First-principles data

r²SCAN+rVV10 gives As4 Ba1 In2 Sr2 (C2/m, #12) a bulk over shear modulus of 1.82, a longitudinal sound speed of 3.64 km/s, a transverse sound speed of 2.05 km/s, a mean sound speed of 2.28 km/s, a Debye temperature of 221 K and a minimum lattice thermal conductivity of 0.46 W/(m K).

r²SCAN+U predicts that Mg1 Mn1 O8 P2 Sr1 (P-1, #2) has a bulk over shear modulus of 2.43, a longitudinal sound speed of 5.78 km/s, a transverse sound speed of 2.98 km/s, a mean sound speed of 3.33 km/s, a Debye temperature of 432 K and a minimum lattice thermal conductivity of 1.2 W/(m K).

r2SCAN gives Co1 Hf3 N1 (Cmcm, #63) (remark: metallic, and in good metals electrons carry most of the heat) a bulk over shear modulus of 1.68, a longitudinal sound speed of 4.97 km/s, a transverse sound speed of 2.86 km/s, a mean sound speed of 3.18 km/s, a Debye temperature of 380 K and a minimum lattice thermal conductivity of 0.96 W/(m K).

r2SCAN predicts that Fe1 In4 Ir5 (P4/mmm, #123) (remark: metallic, and in good metals electrons carry most of the heat) has a bulk over shear modulus of 2.97, a longitudinal sound speed of 4.43 km/s, a transverse sound speed of 2.14 km/s, a mean sound speed of 2.40 km/s, a Debye temperature of 283 K and a minimum lattice thermal conductivity of 0.76 W/(m K).

r2SCAN predicts that SrMgPt (P4/nmm) (remark: metallic, and in good metals electrons carry most of the heat) has a bulk over shear modulus of 2.02, a longitudinal sound speed of 3.55 km/s, a transverse sound speed of 1.94 km/s, a mean sound speed of 2.16 km/s, a Debye temperature of 221 K and a minimum lattice thermal conductivity of 0.49 W/(m K).

r2SCAN predicts that Al1 Bi1 Cr1 O6 (P4_2nm, #102) has a bulk over shear modulus of 2.33, a longitudinal sound speed of 7.00 km/s, a transverse sound speed of 3.65 km/s, a mean sound speed of 4.09 km/s, a Debye temperature of 555 K and a minimum lattice thermal conductivity of 1.7 W/(m K).

r²SCAN+rVV10 gives Ga1 Te1 Zr2 (Cmcm, #63) (remark: metallic, and in good metals electrons carry most of the heat) a bulk over shear modulus of 1.29, a longitudinal sound speed of 4.34 km/s, a transverse sound speed of 2.68 km/s, a mean sound speed of 2.95 km/s, a Debye temperature of 313 K and a minimum lattice thermal conductivity of 0.68 W/(m K).

r2SCAN gives ZrCoC (P-62m) (remark: metallic, and in good metals electrons carry most of the heat) a bulk over shear modulus of 1.81, a longitudinal sound speed of 7.21 km/s, a transverse sound speed of 4.07 km/s, a mean sound speed of 4.53 km/s, a Debye temperature of 599 K and a minimum lattice thermal conductivity of 1.7 W/(m K).

r2SCAN gives Ca2 N2 Zn1 (C2/m, #12) a bulk over shear modulus of 2.03, a longitudinal sound speed of 5.64 km/s, a transverse sound speed of 3.08 km/s, a mean sound speed of 3.43 km/s, a Debye temperature of 403 K and a minimum lattice thermal conductivity of 1.0 W/(m K).

r2SCAN gives In1 Mn8 Zr3 (P3m1, #156) (remark: metallic, and in good metals electrons carry most of the heat) a bulk over shear modulus of 1.17, a longitudinal sound speed of 4.88 km/s, a transverse sound speed of 3.08 km/s, a mean sound speed of 3.39 km/s, a Debye temperature of 397 K and a minimum lattice thermal conductivity of 0.95 W/(m K).

r2SCAN predicts that O9 Rh2 Se3 (P6_3/m, #176) has a bulk over shear modulus of 1.76, a longitudinal sound speed of 3.84 km/s, a transverse sound speed of 2.18 km/s, a mean sound speed of 2.42 km/s, a Debye temperature of 298 K and a minimum lattice thermal conductivity of 0.78 W/(m K).

r2SCAN gives Cu5 Ge1 Sn1 (P4/mmm, #123) (remark: metallic, and in good metals electrons carry most of the heat) a bulk over shear modulus of 3.23, a longitudinal sound speed of 4.51 km/s, a transverse sound speed of 2.11 km/s, a mean sound speed of 2.38 km/s, a Debye temperature of 291 K and a minimum lattice thermal conductivity of 0.82 W/(m K).

r2SCAN gives Br1 Mo1 Nd1 O4 (P-1, #2) a bulk over shear modulus of 2.64, a longitudinal sound speed of 4.12 km/s, a transverse sound speed of 2.07 km/s, a mean sound speed of 2.32 km/s, a Debye temperature of 259 K and a minimum lattice thermal conductivity of 0.64 W/(m K).

r2SCAN gives Cu1 La1 Rh1 (Imma, #74) (remark: metallic, and in good metals electrons carry most of the heat) a bulk over shear modulus of 4.30, a longitudinal sound speed of 3.95 km/s, a transverse sound speed of 1.66 km/s, a mean sound speed of 1.88 km/s, a Debye temperature of 212 K and a minimum lattice thermal conductivity of 0.58 W/(m K).

r²SCAN+rVV10 predicts that NH4La(C2O4)2 (P2_1/c, #14) has a bulk over shear modulus of 2.32, a longitudinal sound speed of 4.46 km/s, a transverse sound speed of 2.33 km/s, a mean sound speed of 2.61 km/s, a Debye temperature of 355 K and a minimum lattice thermal conductivity of 1.1 W/(m K).

r2SCAN predicts that Fe4 Nb5 Si4 (I4/m, #87) (remark: metallic, and in good metals electrons carry most of the heat) has a bulk over shear modulus of 1.94, a longitudinal sound speed of 6.75 km/s, a transverse sound speed of 3.73 km/s, a mean sound speed of 4.16 km/s, a Debye temperature of 509 K and a minimum lattice thermal conductivity of 1.3 W/(m K).

r²SCAN+U gives huntite-type yttrium iron borate (R32, #155) a bulk over shear modulus of 2.99, a longitudinal sound speed of 8.02 km/s, a transverse sound speed of 3.86 km/s, a mean sound speed of 4.34 km/s, a Debye temperature of 600 K and a minimum lattice thermal conductivity of 1.9 W/(m K).

r2SCAN gives Ni2 Ta1 Zr1 (Amm2, #38) (remark: metallic, and in good metals electrons carry most of the heat) a bulk over shear modulus of 4.16, a longitudinal sound speed of 4.77 km/s, a transverse sound speed of 2.04 km/s, a mean sound speed of 2.30 km/s, a Debye temperature of 275 K and a minimum lattice thermal conductivity of 0.80 W/(m K).

r2SCAN predicts that Au4 Ba1 In2 (I4/mmm, #139) (remark: metallic, and in good metals electrons carry most of the heat) has a bulk over shear modulus of 3.97, a longitudinal sound speed of 2.85 km/s, a transverse sound speed of 1.24 km/s, a mean sound speed of 1.40 km/s, a Debye temperature of 147 K and a minimum lattice thermal conductivity of 0.37 W/(m K).

r2SCAN predicts that Al2 Fe2 Ir1 Mn2 Pt1 (P-4m2, #115) (remark: metallic, and in good metals electrons carry most of the heat) has a bulk over shear modulus of 2.41, a longitudinal sound speed of 4.95 km/s, a transverse sound speed of 2.56 km/s, a mean sound speed of 2.87 km/s, a Debye temperature of 358 K and a minimum lattice thermal conductivity of 0.99 W/(m K).

r²SCAN+U predicts that Cr3 O8 Zn2 (P6_3mc, #186) has a bulk over shear modulus of 2.63, a longitudinal sound speed of 7.05 km/s, a transverse sound speed of 3.54 km/s, a mean sound speed of 3.97 km/s, a Debye temperature of 541 K and a minimum lattice thermal conductivity of 1.7 W/(m K).

r2SCAN gives Ag2 S6 Sc2 Zr1 (P-31m, #162) a bulk over shear modulus of 3.16, a longitudinal sound speed of 4.66 km/s, a transverse sound speed of 2.20 km/s, a mean sound speed of 2.47 km/s, a Debye temperature of 268 K and a minimum lattice thermal conductivity of 0.67 W/(m K).

r2SCAN gives Al5 Cu1 Fe4 (P4/mmm, #123) (remark: metallic, and in good metals electrons carry most of the heat) a bulk over shear modulus of 1.34, a longitudinal sound speed of 6.56 km/s, a transverse sound speed of 4.01 km/s, a mean sound speed of 4.43 km/s, a Debye temperature of 570 K and a minimum lattice thermal conductivity of 1.5 W/(m K).

r2SCAN gives Mg2 Ni3 Zn1 (P6_3/mmc, #194) (remark: metallic, and in good metals electrons carry most of the heat) a bulk over shear modulus of 2.45, a longitudinal sound speed of 5.62 km/s, a transverse sound speed of 2.89 km/s, a mean sound speed of 3.23 km/s, a Debye temperature of 405 K and a minimum lattice thermal conductivity of 1.1 W/(m K).